Simulation summary

When LiVF3 [R3c] is calculated with r2SCAN+U (remark: not an altermagnet), the maximum spin polarization of the current over all directions is 0.00 %, the maximal altermagnetic spin-splitting energy is 0.00 eV and the average AM spin splitting is 0.000 eV.